We ran r2SCAN+U+rVV10 on orthorhombic Zn₂Sn₂O₅ in Cmcm (no spin) and found that its theoretical density is 6.44 g/cm³. We ran r2SCAN meta-GGA on Ba24Zr5MoO36 in P-3 (remark: the magnetic order is undecided) and found that its maximum local magnetic moment is 1.01 μB, its μ_0M_s is 0.02 T and its magnetic energy difference ΔE = E_other − E_FM (lowest-energy other order) is 0.0 meV per magnetic atom.